Calculated properties

With r2SCAN+rVV10, we obtain for orthorhombic CmBr3 (Cmcm, no. 63) a total magnetization of 0.00 μB per formula unit.

Calculations on tetragonal SrAl2Cm2O7 (I4/mmm, no. 139) with r2SCAN yield a total magnetization of 0.00 μB per formula unit.

With r2SCAN, we obtain for trigonal FrCm(SeO4)2 (P-3, no. 147) a total magnetization of 0.00 μB per formula unit.

With r2SCAN, we obtain for monoclinic NaCm2F9 (Cc, no. 9) a total magnetization of 12 μB per formula unit and a spontaneous magnetization of 0.86 T.